bismuth chromite in C2/c was studied in r²SCAN, where its E_form equals -1.84 eV per atom.
CsRbAu2 in I-42d was studied in PBE, where its E_form equals -0.19 eV per atom.